Simulation summary

* Zn<sub>2</sub>TaN<sub>3</sub> (Cmc2<sub>1</sub>): r2SCAN meta-GGA phonon entropy at 50 K 9.6 J/(mol K), phonon entropy at 100 K 36.6 J/(mol K), phonon entropy at 200 K 86.4 J/(mol K), phonon entropy at 298 K 127.2 J/(mol K), phonon entropy at 600 K 216.0 J/(mol K), phonon entropy at 1000 K 288.6 J/(mol K)
* Si<sub>2</sub>TeSe<sub>3</sub> (Cm): r2SCAN+rVV10 phonon entropy at 50 K 43.2 J/(mol K), phonon entropy at 100 K 93.0 J/(mol K), phonon entropy at 200 K 164.4 J/(mol K), phonon entropy at 298 K 215.4 J/(mol K), phonon entropy at 600 K 313.8 J/(mol K), phonon entropy at 1000 K 388.8 J/(mol K)
* Sr<sub>2</sub>Ni<sub>2</sub>CP<sub>2</sub> (C2/m): PBEsol+DMFT coefficient of the T-linear term in the electronic heat capacity 8.512 mJ/(mol K²)
* CdI2-type VI<sub>2</sub>: r2SCAN+U+rVV10 phonon entropy at 50 K 21.0 J/(mol K), phonon entropy at 100 K 53.1 J/(mol K), phonon entropy at 200 K 97.8 J/(mol K), phonon entropy at 298 K 126.0 J/(mol K), phonon entropy at 600 K 177.6 J/(mol K), phonon entropy at 1000 K 215.4 J/(mol K); vs expt.: standard entropy = 134 J/(mol K) (298 K)
* MgInRhO<sub>4</sub> (P4<sub>1</sub>22): r2SCAN meta-GGA C<sub>V</sub>,m at 50 K 14.7 J/(mol K), C<sub>V</sub>,m at 100 K 44.8 J/(mol K), C<sub>V</sub>,m at 200 K 99.4 J/(mol K), C<sub>V</sub>,m at 298 K 130.2 J/(mol K), C<sub>V</sub>,m at 600 K 161.0 J/(mol K), C<sub>V</sub>,m at 1000 K 169.4 J/(mol K)
* LaPdHg (P-62m): r2SCAN meta-GGA energy above the convex hull 0.0 meV/atom, atomization energy per atom 3.62 eV per atom, density of states at the Fermi level 0.70 per eV per atom, bare Sommerfeld coefficient 4.92 mJ/(mol K²), calculated density 10.38 g cm⁻³, formation energy E<sub>f</sub> calculated with spin–orbit coupling (SOC) -0.819 eV per atom
* Nb2FeGa3 (P63/mmc), (10-10) surface, 4.4 Å film: PBEsol+DMFT coefficient of the T-linear term in the electronic heat capacity 25.602 mJ/(mol K²)
* PdGeTe (P2<sub>1</sub>3): r2SCAN meta-GGA energy above the convex hull 44 meV/atom, atomization energy per atom 3.71 eV per atom, density of states at the Fermi level 0.22 per eV per atom, bare Sommerfeld coefficient 1.59 mJ/(mol K²), calculated density 8.04 g cm⁻³, formation energy E<sub>f</sub> calculated with spin–orbit coupling (SOC) -0.285 eV per atom
* Nb<sub>4</sub>InB<sub>2</sub>P (P-6m2): PBEsol+DMFT coefficient of the T-linear term in the electronic heat capacity 5.656 mJ/(mol K²)
* CrNi<sub>12</sub>Sb<sub>3</sub> (P4/mmm): r2SCAN meta-GGA energy above the convex hull 37 meV/atom, atomization energy per atom 4.24 eV per atom, density of states at the Fermi level 0.70 per eV per atom, bare Sommerfeld coefficient 26.4 mJ/(mol K²), calculated density 9.55 g cm⁻³, formation energy E<sub>f</sub> calculated with spin–orbit coupling (SOC) -0.056 eV per atom
* ZrTiPd (Amm2): r2SCAN meta-GGA energy above the convex hull 49 meV/atom, atomization energy per atom 5.25 eV per atom, density of states at the Fermi level 1.12 per eV per atom, bare Sommerfeld coefficient 7.89 mJ/(mol K²), calculated density 7.52 g cm⁻³
* rocksalt MgSe: r2SCAN meta-GGA coefficient of linear expansion at room temperature averaged over the three principal axes 16.86 ppm/°C, thermodynamic Grüneisen parameter γ<sub>th</sub> at room temperature 1.777, C<sub>p</sub>(300 K) 48.26 J/(mol K), S(298.15 K) 65.26 J/(mol K); vs expt.: heat capacity = 47.98 J/(mol K) (rock salt, 298 K), standard entropy = 62.76 J/(mol K) (rock salt, 298 K)
* Sr<sub>2</sub>HfMoO<sub>6</sub> (P2<sub>1</sub>/c): r2SCAN+U C<sub>V</sub>,m at 50 K 39 J/(mol K), C<sub>V</sub>,m at 100 K 98 J/(mol K), C<sub>V</sub>,m at 200 K 169 J/(mol K), C<sub>V</sub>,m at 298 K 202 J/(mol K), C<sub>V</sub>,m at 600 K 235 J/(mol K), C<sub>V</sub>,m at 1000 K 244 J/(mol K)
* Tb3Ir2Ge3 (Cmcm): r2SCAN meta-GGA (remark: 4f levels left out) energy above the convex hull 3 meV/atom, density of states at the Fermi level 0.39 per eV per atom, bare Sommerfeld coefficient 7.44 mJ/(mol K²), calculated density 11.09 g cm⁻³, formation energy E<sub>f</sub> calculated with spin–orbit coupling (SOC) -1.024 eV per atom
* YNiCu<sub>11</sub> (C2/m): r2SCAN meta-GGA energy above the convex hull 22 meV/atom, atomization energy per atom 4.05 eV per atom, density of states at the Fermi level 0.38 per eV per atom, bare Sommerfeld coefficient 11.7 mJ/(mol K²), calculated density 8.45 g cm⁻³
* MgZr5 (P-62m): r2SCAN meta-GGA energy above the convex hull 62 meV/atom, atomization energy per atom 4.97 eV per atom, density of states at the Fermi level 0.79 per eV per atom, bare Sommerfeld coefficient 11.22 mJ/(mol K²), calculated density 5.76 g cm⁻³
* TiNi4Pt (P6/mmm): r2SCAN meta-GGA energy above the convex hull 100 meV/atom, atomization energy per atom 5.17 eV per atom, density of states at the Fermi level 0.60 per eV per atom, bare Sommerfeld coefficient 8.52 mJ/(mol K²), calculated density 10.95 g cm⁻³, formation energy E<sub>f</sub> calculated with spin–orbit coupling (SOC) -0.343 eV per atom
* Sc4AuGa12 (Im-3m): r2SCAN meta-GGA energy above the convex hull 35 meV/atom, atomization energy per atom 3.63 eV per atom, density of states at the Fermi level 0.37 per eV per atom, bare Sommerfeld coefficient 15.0 mJ/(mol K²), calculated density 6.84 g cm⁻³, formation energy E<sub>f</sub> calculated with spin–orbit coupling (SOC) -0.483 eV per atom
* SnZrMoS<sub>6</sub> (P3m1): PBEsol+DMFT coefficient of the T-linear term in the electronic heat capacity 9.270 mJ/(mol K²)
* Pd<sub>2</sub>Tl (Pnma): r2SCAN, quasi-harmonic to first order, at constant pressure, with the electrons' part, if any C<sub>P</sub> (r²SCAN, T = 300 K) 77.1 J/(mol K)
* TiTaNi<sub>2</sub>Al<sub>4</sub> (Pmm2): PBEsol+DMFT coefficient of the T-linear term in the electronic heat capacity 13.328 mJ/(mol K²)
* AcMnPtO<sub>6</sub> (P312): r2SCAN meta-GGA energy above the convex hull 56 meV/atom, atomization energy per atom 5.24 eV per atom, density of states at the Fermi level 0.43 per eV per atom, bare Sommerfeld coefficient 9.18 mJ/(mol K²), calculated density 7.83 g cm⁻³, formation energy E<sub>f</sub> calculated with spin–orbit coupling (SOC) -1.981 eV per atom
* Sc<sub>5</sub>Mg<sub>2</sub>Pd<sub>2</sub>Pt (P4/mbm): r2SCAN meta-GGA energy above the convex hull 41 meV/atom, atomization energy per atom 4.41 eV per atom, density of states at the Fermi level 0.68 per eV per atom, bare Sommerfeld coefficient 16.0 mJ/(mol K²), calculated density 5.40 g cm⁻³, formation energy E<sub>f</sub> calculated with spin–orbit coupling (SOC) -0.658 eV per atom
* RbAu<sub>3</sub>Tl<sub>4</sub> (P4/mmm): r2SCAN meta-GGA energy above the convex hull 15 meV/atom, atomization energy per atom 2.57 eV per atom, density of states at the Fermi level 0.41 per eV per atom, bare Sommerfeld coefficient 7.68 mJ/(mol K²), calculated density 10.88 g cm⁻³, formation energy E<sub>f</sub> calculated with spin–orbit coupling (SOC) -0.130 eV per atom